First-principles data

As2O7Zn2 (C2/m, #12) by r²SCAN → magnitude of CQ(As) 118 MHz, highest As NQR frequency 59.0 MHz
K2NaCoF6 (Immm) by r2SCAN+U → magnitude of CQ(Na) 0.293 MHz, highest Na NQR frequency 0.147 MHz, electric field gradient Vzz at Co 23.7 ×10²¹ V/m², EFG asymmetry parameter η at the Co site 0.08, magnitude of CQ(Co) 240 MHz, highest Co NQR frequency 51.4 MHz
CrMnNbTe4 (Cm, #8) by r²SCAN → magnitude of CQ(Cr) 3.57 MHz, highest Cr NQR frequency 1.79 MHz, electric field gradient Vzz at Nb -4.35 ×10²¹ V/m², EFG asymmetry parameter η at the Nb site 0.80, magnitude of CQ(Nb) 33.6 MHz, highest Nb NQR frequency 5.30 MHz
CrNi5Sb (P4/mmm, #123) by r²SCAN → magnitude of CQ(Sb) 122 MHz, highest Sb NQR frequency 36.7 MHz
Fr3H2Br (P-3m1) by r2SCAN+rVV10 → magnitude of CQ(Br) 15.7 MHz, highest Br NQR frequency 7.87 MHz
CaI2·4H2O (P21/c, #14) by r2SCAN+rVV10 → magnitude of CQ(I) 127 MHz, highest I NQR frequency 37.0 MHz
AgCoLa2N (P4/mmm, #123) by r²SCAN → magnitude of CQ(N) 0.035 MHz, highest N NQR frequency 0.028 MHz
Cl8NaV3 (R-3m, #166) by r2SCAN+U+rVV10 → magnitude of CQ(V) 1.93 MHz, highest V NQR frequency 0.405 MHz